Calculated properties

[r2SCANh] Sr8Pt7ZrTe8O48 (No. 149): volume of the unit cell (Z = 1) = 1020 Å³, volume per atom = 14.17 Å³
[r2SCAN meta-GGA] KLiSi2O5 (No. 4): volume of the unit cell (18 atoms) = 235.3 Å³
[PET-OMat-S (machine-learned potential)] CeAgGe (No. 186): volume of the unit cell (6 atoms) = 138.3 Å³, volume per atom = 23.05 Å³
[DFT-LDA] Bi5SnS5 (No. 12): volume of the unit cell (22 atoms) = 589.2 Å³, volume per atom = 26.78 Å³
[DFT (PBE)] YZnF5 (No. 119): volume of the unit cell (Z = 2) = 257.6 Å³
[DFT (PBEsol)] ordered Nb0.5Ta0.5Co2 (No. 216): volume of the unit cell (24 atoms) = 292.2 Å³
[r2SCAN meta-GGA] Y4GeAs2Se (No. 10): volume of the unit cell = 198.2 Å³, number of atoms in the cell = 8
[DFT (PBEsol)] Sr2ZrHfO6 (No. 225): volume of the unit cell = 558.6 Å³, number of atoms in the cell = 40